Simulation summary

Within PET-OMat-S (machine-learned potential), Au2BiSr2 (space group Cmmm, no. 65) is found to have a unit cell volume (10 atoms) of 292.6 Å³. Within r²SCAN, Fe6Mn2ScTi3 (space group P3m1, no. 156) is found to have a volume of the unit cell (12 atoms) of 166.1 Å³ and a volume per atom of 13.84 Å³. Within r²SCAN, LiRhSn (space group P63/mmc) is found to have a unit-cell volume of 98.22 Å³ and a number of formula units Z of 2. Within r²SCAN, Ba2AgFeO4 (space group P4/mmm) is found to have a unit cell volume (8 atoms) of 133.9 Å³ and a volume per atom of 16.74 Å³. Within r2SCAN+U, CuMgO8S2 (space group P21/c, no. 14) is found to have a unit cell volume of 276.5 Å³ and a number of atoms in the cell of 24. Within r²SCAN, LuSc3O6 (space group P1) is found to have a unit cell volume (40 atoms) of 495.2 Å³. Within r²SCAN, W2Cr4GeSi (space group P4/mmm) is found to have a cell volume V of 105.3 Å³ and a number of formula units Z of 1. Within r²SCAN, Li2PPt (space group R3m, no. 160) is found to have a volume of the conventional unit cell (hexagonal axes, 12 atoms) of 176.0 Å³ and a volume per atom of 14.67 Å³. Within r²SCAN, Mo2NbW (space group P4/mmm, no. 123) is found to have a conventional cell volume (4 atoms) of 64.76 Å³ and a volume per atom of 16.19 Å³. Br4Cl2CsLiTe (space group C2, no. 5) was studied in SevenNet-l3i5+D3(BJ) (machine-learned potential), where its cell volume (Z = 2) equals 638.7 Å³. Within r²SCAN, Ag3PdSr2Zn4 (space group P-4m2, no. 115) is found to have a volume of the conventional unit cell (10 atoms) of 211.8 Å³. GeO4Si (space group F222, no. 22) was studied in rigid-ion Morse (force field), where its unit-cell volume equals 737.7 Å³ and its number of formula units Z equals 8. Within PBEsol, AlInN3Sc (space group P2/m, no. 10) is found to have a cell volume V (Z = 2) of 129.2 Å³. HfTiO4 (space group P-421m) was studied in MS2, where its volume of the conventional unit cell equals 136.8 Å³ and its number of atoms in the cell equals 12. B2Ba2CaPt7 (space group R-3m, no. 166) was studied in r²SCAN, where its volume of the unit cell (hexagonal axes, 36 atoms) equals 642.6 Å³ and its volume per atom equals 17.85 Å³. KSSn (space group P-3m1, no. 164) was studied in r2SCAN+rVV10, where its conventional cell volume equals 210.4 Å³ and its number of formula units Z equals 2.